Calculated properties

With r2SCAN, we obtain for CaSc3 intermetallic [P-6m2] a spectral position of the reflectivity minimum of 710 nm and a minimum reflectance of the dip of 55 %.